1. MnPa6Cl15 (#42): r2SCAN+U+rVV10 shifted to the HSE06 gap refractive index at long wavelengths 2.62, electronic permittivity 6.88, refractive index at 589 nm 2.23, birefringence at long wavelengths 0.683, birefringence at 589 nm 0.086, onset of direct absorption at 1 per μm 0.91 eV
2. CsCr3V2Se8 (#12): r2SCAN shifted to the HSE06 gap refractive index at long wavelengths 3.62, electronic permittivity 13.1, refractive index at 589 nm 3.33, birefringence at long wavelengths 0.217, birefringence at 589 nm 0.664, onset of direct absorption at 1 per μm 0.46 eV
3. silver tungsten sulfide (#111): r2SCAN+rVV10 shifted to the HSE06 gap refractive index at long wavelengths 2.46, electronic permittivity 6.03, refractive index at 589 nm 2.74, birefringence at long wavelengths 0.074, birefringence at 589 nm 0.032, onset of direct absorption at 1 per μm 2.27 eV
4. Ca3Si8P14 (P21/c): r2SCAN shifted to the HSE06 gap refractive index at long wavelengths 3.09, electronic permittivity 9.56, refractive index at 589 nm 3.58, birefringence at long wavelengths 0.098, birefringence at 589 nm 0.217, onset of direct absorption at 1 per μm 2.15 eV
5. Ba2MgTe3 (#62): r2SCAN+rVV10 shifted to the HSE06 gap refractive index at long wavelengths 2.42, electronic permittivity 5.86, refractive index at 589 nm 2.61, birefringence at long wavelengths 0.009, birefringence at 589 nm 0.019, onset of direct absorption at 1 per μm 2.72 eV
6. RbBiZnS3 (#11): r2SCAN shifted to the HSE06 gap + spin-orbit coupling refractive index at long wavelengths 2.49, electronic permittivity 6.20, refractive index at 589 nm 2.85, birefringence at long wavelengths 0.296, birefringence at 589 nm 0.569, onset of direct absorption at 1 per μm 2.26 eV
7. W2SeS3 (#187): r2SCAN+rVV10 shifted to the HSE06 gap refractive index at long wavelengths 3.37, electronic permittivity 11.3, refractive index at 589 nm 4.20, birefringence at long wavelengths 0.706, birefringence at 589 nm 1.570, onset of direct absorption at 1 per μm 2.08 eV
8. C19H16FN3O (#2): r2SCAN+rVV10 shifted to the HSE06 gap refractive index at long wavelengths 1.87, electronic permittivity 3.50, refractive index at 589 nm 1.98, birefringence at long wavelengths 0.596, birefringence at 589 nm 0.780, onset of direct absorption at 1 per μm 3.39 eV
9. Ac2H4Te (R-3m): r2SCAN shifted to the HSE06 gap refractive index at long wavelengths 2.47, electronic permittivity 6.10, refractive index at 589 nm 2.63, birefringence at long wavelengths 0.040, birefringence at 589 nm 0.050, Abbe number 12
10. Rb3Ho(AsO4)2 (P-3m1): r2SCAN shifted to the HSE06 gap refractive index at long wavelengths 1.67, electronic permittivity 2.78, refractive index at 589 nm 1.69, birefringence at long wavelengths 0.009, birefringence at 589 nm 0.009, Abbe number 56
11. Hg2AsCl (Pmma): r2SCAN+rVV10 shifted to the HSE06 gap refractive index at long wavelengths 2.89, electronic permittivity 8.34, refractive index at 589 nm 3.52, birefringence at long wavelengths 0.870, birefringence at 589 nm 1.739, onset of direct absorption at 1 per μm 1.40 eV
12. C22H28N2O6 (#2): r2SCAN+rVV10 shifted to the HSE06 gap refractive index at long wavelengths 1.75, electronic permittivity 3.06, refractive index at 589 nm 1.81, birefringence at long wavelengths 0.192, birefringence at 589 nm 0.239, Abbe number 16
13. Ra2AcTaO6 (#12): r2SCAN shifted to the HSE06 gap refractive index at long wavelengths 2.01, electronic permittivity 4.04, refractive index at 589 nm 2.05, birefringence at long wavelengths 0.011, birefringence at 589 nm 0.012, Abbe number 38
14. Cu2MoO5 (#12): r2SCAN shifted to the HSE06 gap refractive index at long wavelengths 2.14, electronic permittivity 4.56, refractive index at 589 nm 2.24, birefringence at long wavelengths 0.085, birefringence at 589 nm 0.089, Abbe number 12
15. C8H7ClO2 (#14): r2SCAN+rVV10 shifted to the HSE06 gap refractive index at long wavelengths 1.73, electronic permittivity 2.98, refractive index at 589 nm 1.76, birefringence at long wavelengths 0.253, birefringence at 589 nm 0.281, Abbe number 29
16. NH4PH2S2 (#67): r2SCAN+rVV10 shifted to the HSE06 gap refractive index at long wavelengths 1.93, electronic permittivity 3.74, refractive index at 589 nm 1.99, birefringence at long wavelengths 0.378, birefringence at 589 nm 0.434, Abbe number 22
17. Cs2CuAuH6 (#139): r2SCAN shifted to the HSE06 gap refractive index at long wavelengths 2.01, electronic permittivity 4.04, refractive index at 589 nm 2.16, birefringence at long wavelengths 0.276, birefringence at 589 nm 0.407, Abbe number 7.4
18. Y2MoTe3O12 (#62): r2SCAN+rVV10 shifted to the HSE06 gap refractive index at long wavelengths 2.10, electronic permittivity 4.41, refractive index at 589 nm 2.16, birefringence at long wavelengths 0.150, birefringence at 589 nm 0.168, Abbe number 27
19. LiBiOS (Pca21): r2SCAN+rVV10 shifted to the HSE06 gap refractive index at long wavelengths 3.36, electronic permittivity 11.3, refractive index at 589 nm 4.61, birefringence at long wavelengths 1.467, birefringence at 589 nm 3.033, onset of direct absorption at 1 per μm 1.41 eV
20. Cs2PbCd2Te4 (C2/m): r2SCAN+rVV10 shifted to the HSE06 gap refractive index at long wavelengths 2.66, electronic permittivity 7.06, refractive index at 589 nm 3.01, birefringence at long wavelengths 0.099, birefringence at 589 nm 0.178, onset of direct absorption at 1 per μm 2.42 eV
21. IrSbSe (#29): r2SCAN shifted to the HSE06 gap refractive index at long wavelengths 3.78, electronic permittivity 14.3, refractive index at 589 nm 4.67, birefringence at long wavelengths 0.012, birefringence at 589 nm 0.097, onset of direct absorption at 1 per μm 2.03 eV
22. Cu2ZrTeS2 (#12): r2SCAN shifted to the HSE06 gap refractive index at long wavelengths 3.41, electronic permittivity 11.6, refractive index at 589 nm 3.77, birefringence at long wavelengths 0.516, birefringence at 589 nm 0.870, onset of direct absorption at 1 per μm 0.89 eV
23. BaCu2(PO4)2·H2O (#19): r2SCAN shifted to the HSE06 gap refractive index at long wavelengths 1.73, electronic permittivity 2.98, refractive index at 589 nm 1.76, birefringence at long wavelengths 0.009, birefringence at 589 nm 0.010, Abbe number 31
24. Fe3Al5O12 (C2/m): r2SCAN+U shifted to the HSE06 gap refractive index at long wavelengths 1.89, electronic permittivity 3.57, refractive index at 589 nm 1.94, birefringence at long wavelengths 0.021, birefringence at 589 nm 0.026, Abbe number 24
25. C13H11F6N4P (#11): r2SCAN+rVV10 shifted to the HSE06 gap refractive index at long wavelengths 1.73, electronic permittivity 2.98, refractive index at 589 nm 1.77, birefringence at long wavelengths 0.415, birefringence at 589 nm 0.478, Abbe number 21
26. neptunium tetrachloride (#12): r2SCAN+rVV10 shifted to the HSE06 gap refractive index at long wavelengths 1.97, electronic permittivity 3.87, refractive index at 589 nm 2.04, birefringence at long wavelengths 0.159, birefringence at 589 nm 0.193, Abbe number 14
27. Pb2SeI2 (R-3m): r2SCAN+rVV10 shifted to the HSE06 gap refractive index at long wavelengths 2.94, electronic permittivity 8.62, refractive index at 589 nm 3.41, birefringence at long wavelengths 0.062, birefringence at 589 nm 0.106, onset of direct absorption at 1 per μm 2.34 eV
28. NaLiTeSe3 (#11): r2SCAN+rVV10 shifted to the HSE06 gap refractive index at long wavelengths 3.33, electronic permittivity 11.1, refractive index at 589 nm 3.97, birefringence at long wavelengths 0.509, birefringence at 589 nm 0.815, onset of direct absorption at 1 per μm 1.39 eV
29. GdCuOSe (#129): r2SCAN shifted to the HSE06 gap refractive index at long wavelengths 2.63, electronic permittivity 6.90, refractive index at 589 nm 2.83, birefringence at long wavelengths 0.083, birefringence at 589 nm 0.133, onset of direct absorption at 1 per μm 2.50 eV
30. SrCoCmO4 (#107): r2SCAN+U shifted to the HSE06 gap refractive index at long wavelengths 2.26, electronic permittivity 5.11, refractive index at 589 nm 2.37, birefringence at long wavelengths 0.040, birefringence at 589 nm 0.021, onset of direct absorption at 1 per μm 3.02 eV
31. Ba7In2Se6F8 (#12): r2SCAN shifted to the HSE06 gap refractive index at long wavelengths 2.12, electronic permittivity 4.47, refractive index at 589 nm 2.28, birefringence at long wavelengths 0.041, birefringence at 589 nm 0.101, onset of direct absorption at 1 per μm 2.22 eV
32. C16H18N2 (#2): r2SCAN+rVV10 shifted to the HSE06 gap refractive index at long wavelengths 1.94, electronic permittivity 3.78, refractive index at 589 nm 2.16, birefringence at long wavelengths 0.795, birefringence at 589 nm 1.219, onset of direct absorption at 1 per μm 2.80 eV